Computed values

1. orthorhombic Sr3ScP3 (Pnma): r²SCAN+rVV10 energy above hull (E_hull) 0.0 meV atom⁻¹, cohesion energy 4.37 eV per atom, theoretical density 3.44 g/cm3
2. monoclinic C13H9Cu2N3O4 (Pc): r²SCAN+rVV10 energy above hull (E_hull) 237 meV atom⁻¹, cohesion energy 5.23 eV per atom, theoretical density 2.11 g/cm3
3. orthorhombic HgC4N2H4Cl2 (Imma): r²SCAN+rVV10 energy above hull (E_hull) 312 meV atom⁻¹, cohesion energy 4.22 eV per atom, theoretical density 3.50 g/cm3, formation enthalpy with spin-orbit coupling -0.129 eV per atom
4. monoclinic TlHgVO5 (C2/c): r²SCAN energy above hull (E_hull) 37 meV atom⁻¹, cohesion energy 4.10 eV per atom, theoretical density 7.52 g/cm3, formation enthalpy with spin-orbit coupling -1.402 eV per atom
5. tetragonal CaSb2O4 (P42/mbc): r²SCAN energy above hull (E_hull) 52 meV atom⁻¹, cohesion energy 4.62 eV per atom, theoretical density 4.40 g/cm3, formation enthalpy with spin-orbit coupling -1.960 eV per atom
6. monoclinic Li4RhOsO6 (C2): r²SCAN energy above hull (E_hull) 0.0 meV atom⁻¹, cohesion energy 4.76 eV per atom, theoretical density 6.39 g/cm3, formation enthalpy with spin-orbit coupling -1.687 eV per atom
7. Am(H2SO4)2(HSO4)2 (P-1): r²SCAN+rVV10 energy above hull (E_hull) 73 meV atom⁻¹, cohesion energy 4.21 eV per atom, theoretical density 3.35 g/cm3, formation enthalpy with spin-orbit coupling -1.435 eV per atom
8. tetragonal Ag2AuPSe4 (I-4): r²SCAN+rVV10 energy above hull (E_hull) 106 meV atom⁻¹, cohesion energy 3.10 eV per atom, theoretical density 6.44 g/cm3, formation enthalpy with spin-orbit coupling -0.032 eV per atom
9. monoclinic LiAl(SO4)2 (C2/m): r²SCAN energy above hull (E_hull) 18 meV atom⁻¹, cohesion energy 4.82 eV per atom, theoretical density 2.90 g/cm3
10. cubic ZnMnCr4Te8 (F-43m): r²SCAN+rVV10 energy above hull (E_hull) 0.0 meV atom⁻¹, cohesion energy 3.36 eV per atom, theoretical density 6.04 g/cm3, formation enthalpy with spin-orbit coupling -0.479 eV per atom
11. triclinic KCrO3F (P1): r²SCAN energy above hull (E_hull) 0.0 meV atom⁻¹, cohesion energy 4.48 eV per atom, theoretical density 2.73 g/cm3; vs lab value: KCrO3F (tetragonal, I41/a): density = 2.66 g/cm³ (single crystal)
12. trigonal Cs2LiCrH6 (P-3m1): r²SCAN energy above hull (E_hull) 0.0 meV atom⁻¹, cohesion energy 2.39 eV per atom, theoretical density 3.23 g/cm3
13. Ba2PuZrO6 (Fm-3m): r²SCAN energy above hull (E_hull) 28 meV atom⁻¹, cohesion energy 6.45 eV per atom, theoretical density 7.38 g/cm3, formation enthalpy with spin-orbit coupling -3.459 eV per atom
14. C11H13N3O8 (P-1): r²SCAN+rVV10 energy above hull (E_hull) 190 meV atom⁻¹, cohesion energy 4.89 eV per atom, theoretical density 1.67 g/cm3
15. monoclinic Pm2TbYN4 (P2/m): r²SCAN (remark: 4f levels left out) energy above hull (E_hull) 13 meV atom⁻¹, theoretical density 7.85 g/cm3
16. tetragonal Sr5B4TeO14 (P4/mnc): r²SCAN energy above hull (E_hull) 0.0 meV atom⁻¹, cohesion energy 5.93 eV per atom, theoretical density 4.57 g/cm3, formation enthalpy with spin-orbit coupling -2.771 eV per atom
17. orthorhombic GaVO3 (Cmcm): r²SCAN+U energy above hull (E_hull) 74 meV atom⁻¹, theoretical density 5.55 g/cm3
18. monoclinic C13H17BrO5S (P21): r²SCAN+rVV10 energy above hull (E_hull) 203 meV atom⁻¹, cohesion energy 4.60 eV per atom, theoretical density 1.68 g/cm3
19. orthorhombic Cs3WBr8 (Cmc21): r²SCAN+U+rVV10 energy above hull (E_hull) 96 meV atom⁻¹, theoretical density 4.59 g/cm3
20. Li2SrCeCl8 (P2/m): r²SCAN+rVV10 energy above hull (E_hull) 73 meV atom⁻¹, cohesion energy 3.99 eV per atom, theoretical density 2.75 g/cm3
21. orthorhombic LiPbScO4 (Imma): r²SCAN energy above hull (E_hull) 62 meV atom⁻¹, cohesion energy 5.03 eV per atom, theoretical density 5.85 g/cm3, formation enthalpy with spin-orbit coupling -2.173 eV per atom
22. orthorhombic Pb5Zr3Ti2O15 (Cmm2): r²SCAN energy above hull (E_hull) 31 meV atom⁻¹, cohesion energy 5.96 eV per atom, theoretical density 7.83 g/cm3, formation enthalpy with spin-orbit coupling -2.569 eV per atom
23. monoclinic Sr5AgO6 (C2/m): r²SCAN energy above hull (E_hull) 78 meV atom⁻¹, cohesion energy 4.87 eV per atom, theoretical density 5.38 g/cm3
24. BaSrS2 (P4/mmm): r²SCAN+rVV10 energy above hull (E_hull) 36 meV atom⁻¹, cohesion energy 5.01 eV per atom, theoretical density 3.98 g/cm3